r²SCAN gives Y₆MnS₈ (yttrium manganese sulfide) (Fm3̄m) a per-atom electron population of the occupied Y(4d) states of 2.1, a per-atom electron population of the occupied Mn(3d) states of 5.3, a mean energy of the filled manganese 3d states measured from the Fermi level of -4.30 eV, a per-atom electron population of the occupied S(3p) states of 4.7 and a mean energy of the filled sulfur 3p states measured from the Fermi level of -4.99 eV.
r²SCAN gives rhombohedral LaAlO3 (R-3c) a per-atom electron population of the occupied La(5d) states of 1.1, an occupied La 5d band centre relative to the VBM of -2.56 eV, a per-atom electron population of the occupied La(4f) states of 0.2, an occupied La 4f band centre relative to the VBM of -1.60 eV, a per-atom electron population of the occupied Al(3p) states of 0.6 and an occupied Al 3p band centre relative to the VBM of -3.87 eV.
r²SCAN predicts that intermetallic LaTaIr₂Al (I4̄m2) has a per-atom electron population of the occupied Ir(5d) states of 8.0, a mean energy of the filled iridium 5d states measured from the Fermi level of -3.33 eV, a per-atom electron population of the occupied Al(3p) states of 2.2 and a mean energy of the filled aluminum 3p states measured from the Fermi level of -3.57 eV.
r2SCAN+rVV10 gives OsCs₂O₂Br₄ (I4/mmm) a per-atom electron population of the occupied Cs(5p) states of 6.0, an occupied Cs 5p band centre relative to the VBM of -6.95 eV, a per-atom electron population of the occupied Os(5d) states of 5.6, an occupied Os 5d band centre relative to the VBM of -4.10 eV, a per-atom electron population of the occupied O(2p) states of 4.6 and an occupied O 2p band centre relative to the VBM of -3.35 eV.
r2SCAN+rVV10 predicts that C9H7ClN2S2 (P21) has a per-atom electron population of the occupied S(3p) states of 3.8, an occupied S 3p band centre relative to the VBM of -3.81 eV, a per-atom electron population of the occupied Cl(3p) states of 5.0 and an occupied Cl 3p band centre relative to the VBM of -4.35 eV.
r2SCAN+rVV10 predicts that Cr2SeSCl2 (Pmm2) has a per-atom electron population of the occupied Cl(3p) states of 5.4 and an occupied Cl 3p band centre relative to the VBM of -3.14 eV.
r²SCAN predicts that intermetallic V₂In (I4/mmm) has a per-atom electron population of the occupied V(3d) states of 4.0, a mean energy of the filled vanadium 3d states measured from the Fermi level of -1.11 eV, a per-atom electron population of the occupied In(5s) states of 1.1, a mean energy of the filled indium 5s states measured from the Fermi level of -6.06 eV, a per-atom electron population of the occupied In(5p) states of 2.5 and a mean energy of the filled indium 5p states measured from the Fermi level of -2.77 eV.
r²SCAN gives TaMnFeSi (tantalum manganese iron silicide) (F4̄3m) a per-atom electron population of the occupied Si(3p) states of 3.0 and an occupied Si 3p band centre relative to the VBM of -4.61 eV.